Simulation summary

niobium oxide NbO2 [I41/amd] by PBEsol+DMFT => electronic specific heat coefficient Cel/T 2.073 mJ/(mol K²)
lanthanum tin carbide La3SnC [P-1] by r2SCAN => distance to the convex hull 64 meV atom⁻¹, energy of cohesion 5.09 eV per atom, density of states at the Fermi energy 0.66 per eV per atom, bare electronic specific heat coefficient γ 7.70 mJ/(mol K²), mass per unit volume 6.29 g/cm³, formation energy per atom including spin-orbit coupling -0.553 eV per atom
NbSn2 intermetallic [Fddd] by r2SCAN => CV at 50 K 31.2 J/(mol K), CV at 100 K 55.5 J/(mol K), CV at 200 K 68.7 J/(mol K), CV at 298 K 72.0 J/(mol K), CV at 600 K 74.1 J/(mol K), CV at 1000 K 74.7 J/(mol K)
cobalt nickel tungsten phosphide CoNiW2P4 [P-3m1] by PBEsol+DMFT => electronic specific heat coefficient Cel/T 7.784 mJ/(mol K²)
La2PtSn2 intermetallic [C2/m] by r2SCAN => distance to the convex hull 16 meV atom⁻¹, energy of cohesion 5.06 eV per atom, density of states at the Fermi energy 0.62 per eV per atom, bare electronic specific heat coefficient γ 7.25 mJ/(mol K²), mass per unit volume 8.58 g/cm³, formation energy per atom including spin-orbit coupling -1.041 eV per atom
strontium cadmium germanide SrCd2Ge2 [I4/mmm] by r2SCAN => distance to the convex hull 16 meV atom⁻¹, energy of cohesion 2.70 eV per atom, density of states at the Fermi energy 0.41 per eV per atom, bare electronic specific heat coefficient γ 4.80 mJ/(mol K²), mass per unit volume 6.35 g/cm³ [measured: density = 6.28 g/cm³ (ThCr2Si2 type, X-ray density, X-ray diffraction)]
Y3TiAl8 [R3m] by r2SCAN => distance to the convex hull 54 meV atom⁻¹, energy of cohesion 4.31 eV per atom, density of states at the Fermi energy 0.41 per eV per atom, bare electronic specific heat coefficient γ 11.5 mJ/(mol K²), mass per unit volume 3.83 g/cm³
lead titanium oxide PbTi2O5 [Pmmn] by r2SCAN => phonon contribution to the entropy (T = 50 K) 20.0 J/(mol K), phonon contribution to the entropy (T = 100 K) 54.4 J/(mol K), phonon contribution to the entropy (T = 200 K) 122.4 J/(mol K), phonon contribution to the entropy (T = 298 K) 177.6 J/(mol K), phonon contribution to the entropy (T = 600 K) 297.6 J/(mol K), phonon contribution to the entropy (T = 1000 K) 394.4 J/(mol K)
AlCsSiO4 [Pna21] by r2SCAN => CV at 50 K 32.9 J/(mol K), CV at 100 K 59.5 J/(mol K), CV at 200 K 95.9 J/(mol K), CV at 298 K 119.0 J/(mol K), CV at 600 K 153.3 J/(mol K), CV at 1000 K 165.9 J/(mol K)
(001)-oriented RuGeSi surface [P4/nmm], 5.4 Å thick by PBEsol+DMFT => electronic specific heat coefficient Cel/T 5.121 mJ/(mol K²)
Ta4Pd intermetallic [I4/m] by PBEsol+DMFT => electronic specific heat coefficient Cel/T 11.255 mJ/(mol K²)
RhNi4 intermetallic [I4/mmm], biaxially strained by -2% in the (001) plane by PBEsol+DMFT => electronic specific heat coefficient Cel/T 56.90 mJ/(mol K²)
hafnium vanadium tin selenide Hf2VSnSe8 [P2/m], atomically thin sheet, thickness 1 layer by PBEsol+DMFT (remark: not the ground state) => electronic specific heat coefficient Cel/T 44.44 mJ/(mol K²)
YGa intermetallic [Cmcm] by r2SCAN => distance to the convex hull 0.0 meV atom⁻¹, energy of cohesion 4.24 eV per atom, density of states at the Fermi energy 0.53 per eV per atom, bare electronic specific heat coefficient γ 2.52 mJ/(mol K²), mass per unit volume 5.51 g/cm³
zirconium nickel phosphide Zr2NiP [P21/m] by r2SCAN => CV at 50 K 18.0 J/(mol K), CV at 100 K 54.0 J/(mol K), CV at 200 K 82.8 J/(mol K), CV at 298 K 91.6 J/(mol K), CV at 600 K 97.6 J/(mol K), CV at 1000 K 98.8 J/(mol K)
SrInAs [Pnma] by r2SCAN+rVV10 => distance to the convex hull 13 meV atom⁻¹, energy of cohesion 3.50 eV per atom, density of states at the Fermi energy 0.14 per eV per atom, bare electronic specific heat coefficient γ 0.96 mJ/(mol K²), mass per unit volume 5.31 g/cm³
scandium germanide Sc3Ge2 [Cmme] by PET-MAD, harmonic, on a structure that the potential relaxed and DFT didn't => upper-to-lower edge frequency ratio of the lowest phonon band gap (machine-learning potential, 1 if no gap) 1, vibrational zero-point energy calculated with a machine learning force field 32.9 meV atom⁻¹, MLIP vibrational entropy S_vib at 298 K 157.0 J/(mol K)
Rb2C2O4 [Pbam] by r2SCAN => phonon contribution to the entropy (T = 50 K) 31.2 J/(mol K), phonon contribution to the entropy (T = 100 K) 82.4 J/(mol K), phonon contribution to the entropy (T = 200 K) 156.0 J/(mol K), phonon contribution to the entropy (T = 298 K) 207.2 J/(mol K), phonon contribution to the entropy (T = 600 K) 313.6 J/(mol K), phonon contribution to the entropy (T = 1000 K) 404.8 J/(mol K)
rubidium lead chloride Rb3PbCl5 [Pnma] by r2SCAN+rVV10 => phonon contribution to the entropy (T = 50 K) 78.3 J/(mol K), phonon contribution to the entropy (T = 100 K) 183.6 J/(mol K), phonon contribution to the entropy (T = 200 K) 322.2 J/(mol K), phonon contribution to the entropy (T = 298 K) 407.7 J/(mol K), phonon contribution to the entropy (T = 600 K) 563.4 J/(mol K), phonon contribution to the entropy (T = 1000 K) 676.8 J/(mol K)
Ba3Ag4Al7 intermetallic [C2/m] by r2SCAN => distance to the convex hull 96 meV atom⁻¹, energy of cohesion 3.26 eV per atom, density of states at the Fermi energy 0.39 per eV per atom, bare electronic specific heat coefficient γ 12.7 mJ/(mol K²), mass per unit volume 4.96 g/cm³
vanadium molybdenum oxide V2MoO6 [P-31m] by PBEsol+DMFT => electronic specific heat coefficient Cel/T 83.934 mJ/(mol K²)
Pd2Zn6Al [C2/m] by r2SCAN => distance to the convex hull 112 meV atom⁻¹, energy of cohesion 2.58 eV per atom, density of states at the Fermi energy 0.29 per eV per atom, bare electronic specific heat coefficient γ 6.12 mJ/(mol K²), mass per unit volume 8.03 g/cm³
AgCo2Al3 intermetallic [P4/mmm] by PET-OMAD-S (machine-learned potential) => min. optical phonon freq. at Γ (imag. as negative) 74.59 cm-1, direction-averaged CLTE at 300 K 13.04 ppm/K, thermodynamic Grüneisen parameter γth at 300 K 1.893, Cp (300 K) 135.96 J/(mol K), entropy at 298.15 K 155.40 J/(mol K)
amorphous Zr60La40 oxynitride with 30% N by r2SCAN+rVV10 (remark: a learned potential made the glass) => phonon contribution to the entropy at 300 K 2.67 k_B per atom, zero point energy EZP 60.3 meV atom⁻¹
calcium cobalt nitride Ca2Co2N3 [C2/m], P = 5 GPa by PBEsol+DMFT => electronic specific heat coefficient Cel/T 19.411 mJ/(mol K²)
Cr2SbS2 [P21/m] by r2SCAN => distance to the convex hull 108 meV atom⁻¹, energy of cohesion 3.72 eV per atom, density of states at the Fermi energy 0.28 per eV per atom, bare electronic specific heat coefficient γ 3.30 mJ/(mol K²), mass per unit volume 4.85 g/cm³, formation energy per atom including spin-orbit coupling -0.635 eV per atom
ruthenium arsenide Ru3As2 [P-3m1] by PBEsol+DMFT => electronic specific heat coefficient Cel/T 8.860 mJ/(mol K²)
Co2FeGa intermetallic [Fm-3m] by r2SCAN, harmonic, at constant volume => CV(298 K) from r2SCAN harmonic phonons 90.8 J/(mol K)
Fe2PtB2 [P4/mbm] by PBEsol+DMFT => electronic specific heat coefficient Cel/T 60.80 mJ/(mol K²)
Cu6RhF12 [R-3] by r2SCAN => distance to the convex hull 117 meV atom⁻¹, energy of cohesion 3.69 eV per atom, density of states at the Fermi energy 0.44 per eV per atom, bare electronic specific heat coefficient γ 19.9 mJ/(mol K²), mass per unit volume 5.30 g/cm³
Be3Zn3P4 [Pm] by r2SCAN, harmonic => upper-to-lower edge frequency ratio of the lowest phonon band gap (r2SCAN, 1 if no gap) 1, zero-point vibrational energy (ZPVE) from the r2SCAN meta-GGA 50.2 meV atom⁻¹, phonon entropy at 298 K calculated with r2SCAN 255 J/(mol K)
Sr2YZn6 intermetallic [P6/mmm] by r2SCAN => distance to the convex hull 65 meV atom⁻¹, energy of cohesion 2.11 eV per atom, density of states at the Fermi energy 0.75 per eV per atom, bare electronic specific heat coefficient γ 15.84 mJ/(mol K²), mass per unit volume 5.27 g/cm³